## YIr6Ge4 (#187)
r2SCAN meta-GGA results
remark: metallic, and in good metals electrons carry most of the heat
bulk over shear modulus: 2.50
longitudinal sound speed: 4.93 km/s
transverse sound speed: 2.52 km/s
mean sound speed: 2.82 km/s
Debye temperature: 335 K
minimum lattice thermal conductivity: 0.89 W/(m K)

## tantalum hemicarbide (#60)
r2SCAN meta-GGA results
remark: metallic, and in good metals electrons carry most of the heat
bulk over shear modulus: 1.93
longitudinal sound speed: 5.63 km/s
transverse sound speed: 3.11 km/s
mean sound speed: 3.47 km/s
Debye temperature: 431 K
minimum lattice thermal conductivity: 1.1 W/(m K)

## Cs2VF6 (#63)
r²SCAN+U results
bulk over shear modulus: 2.16
longitudinal sound speed: 3.17 km/s
transverse sound speed: 1.70 km/s
mean sound speed: 1.89 km/s
Debye temperature: 214 K
minimum lattice thermal conductivity: 0.53 W/(m K)

## CaMo(BO3)2 (C2/c)
r²SCAN+U results
bulk over shear modulus: 2.48
longitudinal sound speed: 6.97 km/s
transverse sound speed: 3.57 km/s
mean sound speed: 4.00 km/s
Debye temperature: 534 K
minimum lattice thermal conductivity: 1.6 W/(m K)

## MnTi2O5 (C2/c)
r²SCAN+U results
bulk over shear modulus: 2.29
longitudinal sound speed: 7.98 km/s
transverse sound speed: 4.20 km/s
mean sound speed: 4.69 km/s
Debye temperature: 627 K
minimum lattice thermal conductivity: 1.8 W/(m K)

## YFeNi (#74)
r2SCAN meta-GGA results
remark: metallic, and in good metals electrons carry most of the heat
bulk over shear modulus: 2.19
longitudinal sound speed: 4.86 km/s
transverse sound speed: 2.59 km/s
mean sound speed: 2.89 km/s
Debye temperature: 341 K
minimum lattice thermal conductivity: 0.88 W/(m K)

## Zr2RhGe (#26)
r2SCAN meta-GGA results
remark: metallic, and in good metals electrons carry most of the heat
bulk over shear modulus: 2.55
longitudinal sound speed: 5.31 km/s
transverse sound speed: 2.69 km/s
mean sound speed: 3.02 km/s
Debye temperature: 338 K
minimum lattice thermal conductivity: 0.84 W/(m K)

## Ba3In2SnBi6 (P-3m1)
r²SCAN+rVV10 results
remark: metallic, and in good metals electrons carry most of the heat
bulk over shear modulus: 3.50
longitudinal sound speed: 2.32 km/s
transverse sound speed: 1.05 km/s
mean sound speed: 1.19 km/s
Debye temperature: 107 K
minimum lattice thermal conductivity: 0.22 W/(m K)

## SiCH2Cl3 (#14)
r²SCAN+rVV10 results
bulk over shear modulus: 1.56
longitudinal sound speed: 3.02 km/s
transverse sound speed: 1.78 km/s
mean sound speed: 1.97 km/s
Debye temperature: 221 K
minimum lattice thermal conductivity: 0.52 W/(m K)

## Y2Ag2Te3Se (Cm)
r²SCAN+rVV10 results
bulk over shear modulus: 2.09
longitudinal sound speed: 3.61 km/s
transverse sound speed: 1.95 km/s
mean sound speed: 2.18 km/s
Debye temperature: 214 K
minimum lattice thermal conductivity: 0.45 W/(m K)

## Hf5P6 (#12)
r2SCAN meta-GGA results
remark: metallic, and in good metals electrons carry most of the heat
bulk over shear modulus: 1.42
longitudinal sound speed: 5.12 km/s
transverse sound speed: 3.08 km/s
mean sound speed: 3.41 km/s
Debye temperature: 379 K
minimum lattice thermal conductivity: 0.88 W/(m K)

## Ba2ZnSe2F2 (#115)
r2SCAN meta-GGA results
bulk over shear modulus: 1.87
longitudinal sound speed: 4.08 km/s
transverse sound speed: 2.28 km/s
mean sound speed: 2.54 km/s
Debye temperature: 264 K
minimum lattice thermal conductivity: 0.59 W/(m K)

## SrCaGa2Sn2 (#194)
r2SCAN meta-GGA results
remark: metallic, and in good metals electrons carry most of the heat
bulk over shear modulus: 1.38
longitudinal sound speed: 4.15 km/s
transverse sound speed: 2.52 km/s
mean sound speed: 2.79 km/s
Debye temperature: 277 K
minimum lattice thermal conductivity: 0.57 W/(m K)

## Mg6ZnSn (#123)
r2SCAN meta-GGA results
remark: metallic, and in good metals electrons carry most of the heat
bulk over shear modulus: 1.94
longitudinal sound speed: 4.92 km/s
transverse sound speed: 2.72 km/s
mean sound speed: 3.03 km/s
Debye temperature: 327 K
minimum lattice thermal conductivity: 0.76 W/(m K)

## LaCoN3 (#2)
r2SCAN meta-GGA results
bulk over shear modulus: 2.85
longitudinal sound speed: 4.56 km/s
transverse sound speed: 2.23 km/s
mean sound speed: 2.50 km/s
Debye temperature: 300 K
minimum lattice thermal conductivity: 0.81 W/(m K)

## SrCuCrS3 (#63)
r2SCAN meta-GGA results
bulk over shear modulus: 1.73
longitudinal sound speed: 5.34 km/s
transverse sound speed: 3.05 km/s
mean sound speed: 3.39 km/s
Debye temperature: 381 K
minimum lattice thermal conductivity: 0.90 W/(m K)

## Sc3Hf3FeTe2 (Amm2)
r2SCAN meta-GGA results
remark: metallic, and in good metals electrons carry most of the heat
bulk over shear modulus: 1.80
longitudinal sound speed: 4.33 km/s
transverse sound speed: 2.45 km/s
mean sound speed: 2.72 km/s
Debye temperature: 292 K
minimum lattice thermal conductivity: 0.67 W/(m K)

## TiTaRh2 (P4/mmm)
r2SCAN meta-GGA results
remark: metallic, and in good metals electrons carry most of the heat
bulk over shear modulus: 2.65
longitudinal sound speed: 5.44 km/s
transverse sound speed: 2.72 km/s
mean sound speed: 3.05 km/s
Debye temperature: 368 K
minimum lattice thermal conductivity: 0.99 W/(m K)

## La4MgSn12 (#229)
r2SCAN meta-GGA results
remark: metallic, and in good metals electrons carry most of the heat
bulk over shear modulus: 2.78
longitudinal sound speed: 3.47 km/s
transverse sound speed: 1.71 km/s
mean sound speed: 1.92 km/s
Debye temperature: 189 K
minimum lattice thermal conductivity: 0.42 W/(m K)

## Dy5B2C5 (#130)
r2SCAN meta-GGA results
remark: metallic, and in good metals electrons carry most of the heat
bulk over shear modulus: 1.53
longitudinal sound speed: 5.16 km/s
transverse sound speed: 3.05 km/s
mean sound speed: 3.38 km/s
Debye temperature: 410 K
minimum lattice thermal conductivity: 1.0 W/(m K)

## C12H6N4O2Zn (#7)
r²SCAN+rVV10 results
bulk over shear modulus: 2.50
longitudinal sound speed: 4.41 km/s
transverse sound speed: 2.25 km/s
mean sound speed: 2.52 km/s
Debye temperature: 344 K
minimum lattice thermal conductivity: 1.0 W/(m K)

## Mg2IrBi (#123)
r2SCAN meta-GGA results
remark: metallic, and in good metals electrons carry most of the heat
bulk over shear modulus: 4.27
longitudinal sound speed: 3.07 km/s
transverse sound speed: 1.30 km/s
mean sound speed: 1.46 km/s
Debye temperature: 159 K
minimum lattice thermal conductivity: 0.42 W/(m K)

## WP2O7 (P21)
r²SCAN+U results
bulk over shear modulus: 1.97
longitudinal sound speed: 5.19 km/s
transverse sound speed: 2.85 km/s
mean sound speed: 3.18 km/s
Debye temperature: 394 K
minimum lattice thermal conductivity: 1.1 W/(m K)

## LiLa2TaO6 (#14)
r2SCAN meta-GGA results
bulk over shear modulus: 1.80
longitudinal sound speed: 4.99 km/s
transverse sound speed: 2.82 km/s
mean sound speed: 3.14 km/s
Debye temperature: 398 K
minimum lattice thermal conductivity: 1.1 W/(m K)

## CaCu6Al6 (#71)
r2SCAN meta-GGA results
remark: metallic, and in good metals electrons carry most of the heat
bulk over shear modulus: 1.46
longitudinal sound speed: 6.46 km/s
transverse sound speed: 3.87 km/s
mean sound speed: 4.28 km/s
Debye temperature: 525 K
minimum lattice thermal conductivity: 1.3 W/(m K)

## Ti5Zn4Ga (#123)
r2SCAN meta-GGA results
remark: metallic, and in good metals electrons carry most of the heat
bulk over shear modulus: 1.68
longitudinal sound speed: 5.86 km/s
transverse sound speed: 3.37 km/s
mean sound speed: 3.75 km/s
Debye temperature: 448 K
minimum lattice thermal conductivity: 1.1 W/(m K)

## Ca4P2Te (I-42d)
r²SCAN+rVV10 results
bulk over shear modulus: 1.63
longitudinal sound speed: 5.19 km/s
transverse sound speed: 3.01 km/s
mean sound speed: 3.34 km/s
Debye temperature: 338 K
minimum lattice thermal conductivity: 0.72 W/(m K)

## YBiO2S (#156)
r2SCAN meta-GGA results
bulk over shear modulus: 2.09
longitudinal sound speed: 5.21 km/s
transverse sound speed: 2.82 km/s
mean sound speed: 3.14 km/s
Debye temperature: 361 K
minimum lattice thermal conductivity: 0.90 W/(m K)

## K2TiSi3O9 (R3)
r2SCAN meta-GGA results
bulk over shear modulus: 1.14
longitudinal sound speed: 6.26 km/s
transverse sound speed: 3.98 km/s
mean sound speed: 4.38 km/s
Debye temperature: 536 K
minimum lattice thermal conductivity: 1.3 W/(m K)

## Sr2Ru7O18 (#2)
r2SCAN meta-GGA results
bulk over shear modulus: 2.02
longitudinal sound speed: 5.89 km/s
transverse sound speed: 3.22 km/s
mean sound speed: 3.59 km/s
Debye temperature: 471 K
minimum lattice thermal conductivity: 1.3 W/(m K)

## Cu2PdTe6 (#162)
r²SCAN+rVV10 results
remark: metallic, and in good metals electrons carry most of the heat
bulk over shear modulus: 2.80
longitudinal sound speed: 3.70 km/s
transverse sound speed: 1.82 km/s
mean sound speed: 2.04 km/s
Debye temperature: 212 K
minimum lattice thermal conductivity: 0.50 W/(m K)

## C6H5N3 (#11)
r²SCAN+rVV10 results
bulk over shear modulus: 2.71
longitudinal sound speed: 3.89 km/s
transverse sound speed: 1.93 km/s
mean sound speed: 2.17 km/s
Debye temperature: 303 K
minimum lattice thermal conductivity: 0.95 W/(m K)